First-principles data

r²SCAN predicts that In2NbO3 (space group P21) has a calculated density of 6.09 g/cm³, an energy of cohesion of 5.22 eV/atom and a total density of states (TDOS) at E_F of 0.11 per eV per atom.